La3GaO6 (Cmc21), (110) surface by RPBE (remark: on (110), next to La and O) => Ea(H2(g) dissociative adsorption, RPBE) 0.50 eV, RPBE transition-state energy for H2 dissociation 0.50 eV, final-state energy EFS for H2 dissociation (adjacent fragments, RPBE) 0.12 eV